{"compound": "Hf2S3Se", "space_group": "C2/m, monoclinic", "method": "rVV10", "volume of the unit cell [Å³]": 578.4, "number of formula units Z": 4}